First-principles data

At the the study of adsorption in the RPA (on RPBE's orbitals and structures) level, a (10-10)-oriented surface of Zr₃Pd₃Al₂ (space group P6₃/mcm) shows an energy of CO on one atom less that at its best other site, in the RPA of 0.51 eV and an energy of H on one atom less that at its best other site, in the RPA of 0.50 eV.